Task: estimate the DFT (PBEsol) result for alpha-PbO2-type SnO2 in Pbcn.
Answer: cell volume (Z = 4) 143.2 Å³ and volume per atom 11.93 Å³

Q: What does DFT (PBEsol) give for the gadolinium yttrium oxide GdYO3 in P3m1?
A: The cell volume is 67.81 Å³ and the number of formula units Z is 1.

Task: estimate the PET-OMat-S (machine-learned potential) result for In5P2Sb3 in R3m.
Answer: cell volume (hexagonal axes) 971.0 Å³, number of formula units Z 3 and volume per atom 32.37 Å³

Q: What does PET-OMat-S (machine-learned potential) give for Co2NiSi6 in P-3m1?
A: The cell volume (9 atoms) is 116.0 Å³.